Calculated properties

TM predicts that the (11-20) ordered Mg0.4Cd0.6Se0.6Te0.4 surface (space group #160) (6.6 Å film) has a surface ionization energy of 5.61 eV.
HSE06 gives the (100) ordered Si1.5Ge0.5C surface (space group #31) (7.8 Å film) (remark: doubtful: this k-mesh is coarse for a metal) a surface ionization energy of 5.27 eV.